DFT results

## MgO6Si2Zn [C2/c]
DFT-r2SCAN results
constant-volume heat capacity at 50 K: 18 J/(mol K)
constant-volume heat capacity at 100 K: 58 J/(mol K)
constant-volume heat capacity at 200 K: 123 J/(mol K)
constant-volume heat capacity at 298 K: 164 J/(mol K)
constant-volume heat capacity at 600 K: 218 J/(mol K)
constant-volume heat capacity at 1000 K: 237 J/(mol K)

## BiK2LaTe4 [P2/m]
r2SCAN+rVV10 results
constant-volume heat capacity at 50 K: 116.8 J/(mol K)
constant-volume heat capacity at 100 K: 171.2 J/(mol K)
constant-volume heat capacity at 200 K: 192.0 J/(mol K)
constant-volume heat capacity at 298 K: 196.0 J/(mol K)
constant-volume heat capacity at 600 K: 198.4 J/(mol K)
constant-volume heat capacity at 1000 K: 199.2 J/(mol K)

## O12Rb2Si4U [P-1]
DFT-r2SCAN results
constant-volume heat capacity at 50 K: 86 J/(mol K)
constant-volume heat capacity at 100 K: 160 J/(mol K)
constant-volume heat capacity at 200 K: 260 J/(mol K)
constant-volume heat capacity at 298 K: 323 J/(mol K)
constant-volume heat capacity at 600 K: 414 J/(mol K)
constant-volume heat capacity at 1000 K: 450 J/(mol K)

## LaMnN2 [Pmmn]
DFT-r2SCAN results
constant-volume heat capacity at 50 K: 13.2 J/(mol K)
constant-volume heat capacity at 100 K: 37.6 J/(mol K)
constant-volume heat capacity at 200 K: 68.4 J/(mol K)
constant-volume heat capacity at 298 K: 82.4 J/(mol K)
constant-volume heat capacity at 600 K: 94.4 J/(mol K)
constant-volume heat capacity at 1000 K: 98.0 J/(mol K)

## F5Fe4O3 [Cmcm]
r2SCAN+U results
constant-volume heat capacity at 50 K: 30 J/(mol K)
constant-volume heat capacity at 100 K: 103 J/(mol K)
constant-volume heat capacity at 200 K: 200 J/(mol K)
constant-volume heat capacity at 298 K: 244 J/(mol K)
constant-volume heat capacity at 600 K: 283 J/(mol K)
constant-volume heat capacity at 1000 K: 293 J/(mol K)

## P2Ru2Yb [I4/mmm]
DFT-r2SCAN results
constant-volume heat capacity at 50 K: 26.0 J/(mol K)
constant-volume heat capacity at 100 K: 60.5 J/(mol K)
constant-volume heat capacity at 200 K: 98.0 J/(mol K)
constant-volume heat capacity at 298 K: 111.0 J/(mol K)
constant-volume heat capacity at 600 K: 121.0 J/(mol K)
constant-volume heat capacity at 1000 K: 123.5 J/(mol K)

## InNaO2 [R-3m]
DFT-r2SCAN results
constant-volume heat capacity at 50 K: 11.2 J/(mol K)
constant-volume heat capacity at 100 K: 35.6 J/(mol K)
constant-volume heat capacity at 200 K: 68.8 J/(mol K)
constant-volume heat capacity at 298 K: 82.8 J/(mol K)
constant-volume heat capacity at 600 K: 95.2 J/(mol K)
constant-volume heat capacity at 1000 K: 98.0 J/(mol K)

## LaS6Y3 [P21/m]
DFT-r2SCAN results
constant-volume heat capacity at 50 K: 56 J/(mol K)
constant-volume heat capacity at 100 K: 140 J/(mol K)
constant-volume heat capacity at 200 K: 210 J/(mol K)
constant-volume heat capacity at 298 K: 230 J/(mol K)
constant-volume heat capacity at 600 K: 244 J/(mol K)
constant-volume heat capacity at 1000 K: 248 J/(mol K)

## NOPTh2 [P3m1]
DFT-r2SCAN results
constant-volume heat capacity at 50 K: 24.5 J/(mol K)
constant-volume heat capacity at 100 K: 56.5 J/(mol K)
constant-volume heat capacity at 200 K: 93.0 J/(mol K)
constant-volume heat capacity at 298 K: 107.5 J/(mol K)
constant-volume heat capacity at 600 K: 120.0 J/(mol K)
constant-volume heat capacity at 1000 K: 123.0 J/(mol K)

## Ag2GeTe3 [Cmc21]
r2SCAN+rVV10 results
constant-volume heat capacity at 50 K: 78.0 J/(mol K)
constant-volume heat capacity at 100 K: 118.8 J/(mol K)
constant-volume heat capacity at 200 K: 140.4 J/(mol K)
constant-volume heat capacity at 298 K: 145.2 J/(mol K)
constant-volume heat capacity at 600 K: 148.8 J/(mol K)
constant-volume heat capacity at 1000 K: 149.4 J/(mol K)

## FO4V2 [Cc]
r2SCAN+U results
constant-volume heat capacity at 50 K: 21.0 J/(mol K)
constant-volume heat capacity at 100 K: 56.7 J/(mol K)
constant-volume heat capacity at 200 K: 103.6 J/(mol K)
constant-volume heat capacity at 298 K: 128.1 J/(mol K)
constant-volume heat capacity at 600 K: 158.2 J/(mol K)
constant-volume heat capacity at 1000 K: 168.0 J/(mol K)

## AcPaS4 [P4/mmm]
r2SCAN+rVV10 results
constant-volume heat capacity at 50 K: 42.0 J/(mol K)
constant-volume heat capacity at 100 K: 89.4 J/(mol K)
constant-volume heat capacity at 200 K: 127.8 J/(mol K)
constant-volume heat capacity at 298 K: 139.2 J/(mol K)
constant-volume heat capacity at 600 K: 147.0 J/(mol K)
constant-volume heat capacity at 1000 K: 148.8 J/(mol K)

## CuNiFe4O8 [C2/m]
r2SCAN+U results
constant-volume heat capacity at 50 K: 25 J/(mol K)
constant-volume heat capacity at 100 K: 97 J/(mol K)
constant-volume heat capacity at 200 K: 211 J/(mol K)
constant-volume heat capacity at 298 K: 270 J/(mol K)
constant-volume heat capacity at 600 K: 325 J/(mol K)
constant-volume heat capacity at 1000 K: 340 J/(mol K)

## N3RuSr [P2/m]
DFT-r2SCAN results
constant-volume heat capacity at 50 K: 21.0 J/(mol K)
constant-volume heat capacity at 100 K: 48.5 J/(mol K)
constant-volume heat capacity at 200 K: 79.5 J/(mol K)
constant-volume heat capacity at 298 K: 94.5 J/(mol K)
constant-volume heat capacity at 600 K: 112.5 J/(mol K)
constant-volume heat capacity at 1000 K: 119.5 J/(mol K)

## InMn2O6Sc [R3]
r2SCAN+U results
constant-volume heat capacity at 50 K: 20 J/(mol K)
constant-volume heat capacity at 100 K: 68 J/(mol K)
constant-volume heat capacity at 200 K: 152 J/(mol K)
constant-volume heat capacity at 298 K: 194 J/(mol K)
constant-volume heat capacity at 600 K: 233 J/(mol K)
constant-volume heat capacity at 1000 K: 243 J/(mol K)

## YAgTeS [R-3m]
r2SCAN+rVV10 results
constant-volume heat capacity at 50 K: 44.0 J/(mol K)
constant-volume heat capacity at 100 K: 72.0 J/(mol K)
constant-volume heat capacity at 200 K: 90.0 J/(mol K)
constant-volume heat capacity at 298 K: 95.2 J/(mol K)
constant-volume heat capacity at 600 K: 98.4 J/(mol K)
constant-volume heat capacity at 1000 K: 99.2 J/(mol K)

## Ba2CoF6 [P-1]
r2SCAN+U results
constant-volume heat capacity at 50 K: 54.0 J/(mol K)
constant-volume heat capacity at 100 K: 120.6 J/(mol K)
constant-volume heat capacity at 200 K: 181.8 J/(mol K)
constant-volume heat capacity at 298 K: 202.5 J/(mol K)
constant-volume heat capacity at 600 K: 218.7 J/(mol K)
constant-volume heat capacity at 1000 K: 222.3 J/(mol K)

## Ag2CuF7Fe [C2/c]
r2SCAN+U results
constant-volume heat capacity at 50 K: 75 J/(mol K)
constant-volume heat capacity at 100 K: 143 J/(mol K)
constant-volume heat capacity at 200 K: 213 J/(mol K)
constant-volume heat capacity at 298 K: 241 J/(mol K)
constant-volume heat capacity at 600 K: 265 J/(mol K)
constant-volume heat capacity at 1000 K: 271 J/(mol K)

## AlNTi2 [R3m]
DFT-r2SCAN results
constant-volume heat capacity at 50 K: 4.8 J/(mol K)
constant-volume heat capacity at 100 K: 27.6 J/(mol K)
constant-volume heat capacity at 200 K: 62.4 J/(mol K)
constant-volume heat capacity at 298 K: 78.4 J/(mol K)
constant-volume heat capacity at 600 K: 93.6 J/(mol K)
constant-volume heat capacity at 1000 K: 97.6 J/(mol K)

## CoCrMnO4 [P4122]
r2SCAN+U results
constant-volume heat capacity at 50 K: 10.5 J/(mol K)
constant-volume heat capacity at 100 K: 42.0 J/(mol K)
constant-volume heat capacity at 200 K: 99.4 J/(mol K)
constant-volume heat capacity at 298 K: 130.9 J/(mol K)
constant-volume heat capacity at 600 K: 161.7 J/(mol K)
constant-volume heat capacity at 1000 K: 169.4 J/(mol K)

## BiF3N [C2/c]
r2SCAN+rVV10 results
constant-volume heat capacity at 50 K: 38.0 J/(mol K)
constant-volume heat capacity at 100 K: 68.0 J/(mol K)
constant-volume heat capacity at 200 K: 98.0 J/(mol K)
constant-volume heat capacity at 298 K: 108.5 J/(mol K)
constant-volume heat capacity at 600 K: 117.5 J/(mol K)
constant-volume heat capacity at 1000 K: 121.0 J/(mol K)

## C3Mg2 [C2/m]
DFT-r2SCAN results
constant-volume heat capacity at 50 K: 5.0 J/(mol K)
constant-volume heat capacity at 100 K: 28.0 J/(mol K)
constant-volume heat capacity at 200 K: 66.5 J/(mol K)
constant-volume heat capacity at 298 K: 85.5 J/(mol K)
constant-volume heat capacity at 600 K: 107.5 J/(mol K)
constant-volume heat capacity at 1000 K: 117.0 J/(mol K)

## Co3Ga2Sm [P6/mmm]
DFT-r2SCAN results
constant-volume heat capacity at 50 K: 42.6 J/(mol K)
constant-volume heat capacity at 100 K: 97.8 J/(mol K)
constant-volume heat capacity at 200 K: 132.6 J/(mol K)
constant-volume heat capacity at 298 K: 141.6 J/(mol K)
constant-volume heat capacity at 600 K: 147.6 J/(mol K)
constant-volume heat capacity at 1000 K: 148.8 J/(mol K)

## Ca2Li3Se6U [C2/m]
DFT-r2SCAN results
constant-volume heat capacity at 50 K: 97 J/(mol K)
constant-volume heat capacity at 100 K: 204 J/(mol K)
constant-volume heat capacity at 200 K: 269 J/(mol K)
constant-volume heat capacity at 298 K: 284 J/(mol K)
constant-volume heat capacity at 600 K: 295 J/(mol K)
constant-volume heat capacity at 1000 K: 298 J/(mol K)

## NiSi2 [Cmce]
DFT-r2SCAN results
constant-volume heat capacity at 50 K: 6.9 J/(mol K)
constant-volume heat capacity at 100 K: 27.6 J/(mol K)
constant-volume heat capacity at 200 K: 54.9 J/(mol K)
constant-volume heat capacity at 298 K: 64.5 J/(mol K)
constant-volume heat capacity at 600 K: 72.0 J/(mol K)
constant-volume heat capacity at 1000 K: 73.8 J/(mol K)

## AgCd2AlSe4 [I-42m]
r2SCAN+rVV10 results
constant-volume heat capacity at 50 K: 82.4 J/(mol K)
constant-volume heat capacity at 100 K: 137.6 J/(mol K)
constant-volume heat capacity at 200 K: 176.8 J/(mol K)
constant-volume heat capacity at 298 K: 188.0 J/(mol K)
constant-volume heat capacity at 600 K: 196.8 J/(mol K)
constant-volume heat capacity at 1000 K: 198.4 J/(mol K)

## MnO6Y3 [Cmc21]
r2SCAN+U results
constant-volume heat capacity at 50 K: 26 J/(mol K)
constant-volume heat capacity at 100 K: 81 J/(mol K)
constant-volume heat capacity at 200 K: 161 J/(mol K)
constant-volume heat capacity at 298 K: 200 J/(mol K)
constant-volume heat capacity at 600 K: 235 J/(mol K)
constant-volume heat capacity at 1000 K: 244 J/(mol K)

## CuCo3Sn2S8 [Imm2]
DFT-r2SCAN results
constant-volume heat capacity at 50 K: 59 J/(mol K)
constant-volume heat capacity at 100 K: 160 J/(mol K)
constant-volume heat capacity at 200 K: 273 J/(mol K)
constant-volume heat capacity at 298 K: 311 J/(mol K)
constant-volume heat capacity at 600 K: 339 J/(mol K)
constant-volume heat capacity at 1000 K: 346 J/(mol K)

## Wadsley–Roth Nb12O33W
DFT-r2SCAN results
constant-volume heat capacity at 50 K: 129 J/(mol K)
constant-volume heat capacity at 100 K: 368 J/(mol K)
constant-volume heat capacity at 200 K: 699 J/(mol K)
constant-volume heat capacity at 298 K: 865 J/(mol K)
constant-volume heat capacity at 600 K: 1053 J/(mol K)
constant-volume heat capacity at 1000 K: 1109 J/(mol K)

## K2NiF4-type F4K2Zn
DFT-r2SCAN results
constant-volume heat capacity at 50 K: 41.3 J/(mol K)
constant-volume heat capacity at 100 K: 98.0 J/(mol K)
constant-volume heat capacity at 200 K: 144.2 J/(mol K)
constant-volume heat capacity at 298 K: 158.9 J/(mol K)
constant-volume heat capacity at 600 K: 170.1 J/(mol K)
constant-volume heat capacity at 1000 K: 172.9 J/(mol K)

## AlCoCuSe4 [P4122]
DFT-r2SCAN results
constant-volume heat capacity at 50 K: 42.7 J/(mol K)
constant-volume heat capacity at 100 K: 104.3 J/(mol K)
constant-volume heat capacity at 200 K: 150.5 J/(mol K)
constant-volume heat capacity at 298 K: 163.1 J/(mol K)
constant-volume heat capacity at 600 K: 171.5 J/(mol K)
constant-volume heat capacity at 1000 K: 173.6 J/(mol K)

## GdMnO3 [Pnma]
r2SCAN+U results
constant-volume heat capacity at 50 K: 15.0 J/(mol K)
constant-volume heat capacity at 100 K: 40.5 J/(mol K)
constant-volume heat capacity at 200 K: 80.0 J/(mol K)
constant-volume heat capacity at 298 K: 99.5 J/(mol K)
constant-volume heat capacity at 600 K: 117.5 J/(mol K)
constant-volume heat capacity at 1000 K: 122.0 J/(mol K)